ferroelectric NbLiO₃ (R3c), Cu_Nb
functional: r2SCAN with HSE06 band edges
remark: further charges may be stable
transition level above valence band (+2/+1): 1.33 eV
transition level below conduction band (+2/+1): 3.70 eV
transition level above valence band (+1/-2): 1.54 eV
transition level below conduction band (+1/-2): 3.49 eV

cubic V₂HfO₇ (Pa3̄), Va_Hf
functional: r2SCAN with HSE06 band edges
transition level above valence band (+1/0): 1.44 eV
transition level below conduction band (+1/0): 2.71 eV
transition level above valence band (0/-1): 1.73 eV
transition level below conduction band (0/-1): 2.42 eV

4H-SiC, Si_C–V_C pair
functional: DFT (r2SCAN)
remark: Si_C–v_C can rearrange into a lower defect
transition level above valence band (+2/+1): 0.77 eV
transition level above valence band (+1/0): 1.02 eV
transition level above valence band (0/-1): 2.26 eV

InLaSrO₄ (Pca2₁), Zr_La
functional: r2SCAN with HSE06 band edges
transition level above valence band (+1/-1): 4.00 eV
transition level below conduction band (+1/-1): 0.31 eV